Computed values

TaMnP [Pnma] | DFT (r2SCAN) | density 11.16 g/cm³ | energy above competing phases -57 meV/atom | cohesive energy 5.64 eV/atom | states at Fermi level 0.49 per eV per atom
B2 RuSi, +1.5% uniaxial strain parallel to [110] | PET-OMAD-S (machine-learned potential) | volume 12.4 Å³/atom
fcc Ir | DFT-PBEsol | highest zone-centre vibration of the computed cell 192.2 cm⁻¹ | Poisson's ratio (Hill average) 0.241 | longitudinal speed of sound in a polycrystal 5.600 km/s | transverse speed of sound in a polycrystal 3.272 km/s | elastic Debye temperature 447.7 K [experiment: Poisson's ratio = 0.26 (fcc, 293 K), longitudinal speed of sound = 5380 m/s (fcc, 293 K), transverse speed of sound = 3050 m/s (fcc), Debye temperature = 420 K (low-temperature value)]
K4BeP2 [R-3m] | DFT (LDA) | calculated smallest direct gap 1.085 eV
vacancy-ordered double perovskite Cs$_{2}$PtI$_{6}$ | r2SCAN+rVV10 | formation energy -0.97 eV/atom
PbPtF$_{4}$ [I4/mcm] | hybrid DFT (HSE06) | formation energy -1.80 eV/atom
K2MnOF4 [P4/mmm] | r2SCAN+U | largest atomic moment 2.37 μB | magnetisation 0.00 T | lead of parallel spins over the best other order -114 meV per magnetic atom
CsHS [I4/m] | r2SCAN+rVV10 | formation energy -0.97 eV/atom [experiment: CsHS (Pm-3m): formation enthalpy = -263 kJ/mol (298 K)]
Li$_{2}$SrCa$_{2}$O$_{4}$ [P6$_{3}$/mmc] | DFT (r2SCAN) | calculated band gap 4.31 eV
CaNi2Si2 [I4/mmm] | MS2 | calculated band gap 0.00 eV
K2ZrWN4 [I-4] | hybrid DFT (HSE06) | calculated least direct gap 3.55 eV
BH3 [P63/m] | r2SCAN+rVV10 | density 0.62 g/cm³ | energy above competing phases 260 meV/atom | cohesive energy 3.12 eV/atom [experiment: BH3 (phase not stated): density = 0.577 g/cm³ (90 K, solid diborane)]